trigonal Ta₂Zr₂CN [P3m1] by r2SCAN meta-GGA => unit-cell volume 89.91 Å³, number of formula units Z 1, volume per atom 14.99 Å³
chalcopyrite GaAlAs₂ [I-42d] by optB86b-vdW => unit-cell volume (16 atoms) 369.9 Å³
Na4IrO5 [I4] by r2SCAN meta-GGA => unit-cell volume (20 atoms) 245.2 Å³, volume per atom 12.26 Å³
tetragonal Ti₂Hg [I4/mmm] by OFR2 => unit-cell volume (6 atoms) 106.5 Å³
orthorhombic boron arsenide (BAs) [Fmm2] by DFT-LDA => unit-cell volume (Z = 4) 144.5 Å³
monoclinic Na₅SiP₃ [P2₁/c] by r2SCAN meta-GGA => unit-cell volume 750.6 Å³, number of atoms in the cell 36
trigonal silicon carbide (SiC) [P3m1] by GFN1-xTB (tight binding) => unit-cell volume 112.9 Å³, number of formula units Z 5, volume per atom 11.29 Å³
rhombohedral YAuTe₂ [R-3m] by rev-vdW-DF2 => unit-cell volume (hexagonal axes) 438.7 Å³, number of formula units Z 3
MoPd5 [Cmmm] by r2SCAN meta-GGA => unit-cell volume (12 atoms) 178.7 Å³, volume per atom 14.89 Å³
orthorhombic indium antimonide (InSb) [Pmmn] by DFT-LDA => unit-cell volume (Z = 2) 106.0 Å³
cubic Be₄Se₃O [P-43m] by r2SCAN+rVV10 => unit-cell volume 112.1 Å³, number of formula units Z 1
monoclinic Na₂GaAlSi₂O₈ [P2₁] by r2SCAN meta-GGA => unit-cell volume 721.3 Å³, number of formula units Z 4
tetragonal Ta₃Sb₄ [I4/mmm] by r2SCAN meta-GGA => unit-cell volume (Z = 2) 291.8 Å³
tetragonal Co₂Ni [I4/mcm] by DFT (PBEsol) => unit-cell volume (Z = 4) 133.0 Å³
K2Au2ZrTe4 [C222] by SevenNet-l3i5 (machine-learned potential) => unit-cell volume (18 atoms) 624.6 Å³, volume per atom 34.70 Å³
monoclinic CsLa₂AgTe₄ [P2₁/c] by r2SCAN+rVV10 => unit-cell volume 1218 Å³, number of atoms in the cell 32
tetragonal KScBr₄ [I4₁/a] by r2SCAN meta-GGA => unit-cell volume 858.2 Å³, number of atoms in the cell 24
tetragonal indium monoselenide (InSe) [I4/mcm] by MACE-MPA-0 (machine-learned potential) => unit-cell volume 468.7 Å³, number of atoms in the cell 16, volume per atom 29.30 Å³
hexagonal Hf₂GeN [P6₃/mmc] by rev-vdW-DF2 => unit-cell volume (Z = 2) 121.0 Å³
trigonal Th₂PuO₆ [P-3m1] by r2SCAN meta-GGA => unit-cell volume 127.4 Å³, number of atoms in the cell 9
monoclinic Cd₃Al₂SnO₈ [Cm] by MACE-MPA-0 (machine-learned potential) => unit-cell volume 356.6 Å³, number of atoms in the cell 28
trigonal TiSi₂S₆ [P-31m] by DFT-LDA => unit-cell volume (9 atoms) 148.9 Å³
tetragonal NdNi₂GeSi [I4mm] by r2SCAN meta-GGA => unit-cell volume (10 atoms) 161.2 Å³
hexagonal YMn₃Co₃P₄ [P-6m2] by DFT (PBE) => unit-cell volume 133.4 Å³, number of formula units Z 1
tetragonal WMoO₆ [P4/mmm] by PET-OMat-S (machine-learned potential) => unit-cell volume 113.0 Å³, number of formula units Z 1
SrPdO3 [P6322] by SevenNet-l3i5 (machine-learned potential) => unit-cell volume (10 atoms) 159.6 Å³
C5H2NBrCl4 [P1] by r2SCAN+D4 => unit-cell volume 242.1 Å³, number of formula units Z 1
tetragonal Ni₁₂PbSn₃ [P4/mmm] by DFT (PBE) => unit-cell volume (Z = 1) 209.6 Å³
orthorhombic Ni₄B₃ by BEEF-vdW => unit-cell volume 238.8 Å³, number of formula units Z 4
bcc Fe [Im-3m] by PW91 => unit-cell volume (2 atoms) 22.93 Å³
triclinic Ag₁₆TiGe₇O₂₄ [P1] by HSE06 hybrid DFT => unit-cell volume 708.0 Å³, number of formula units Z 1
trigonal W₂CuCS₂ [P3m1] by DFT (PBEsol) => unit-cell volume 83.72 Å³, number of atoms in the cell 6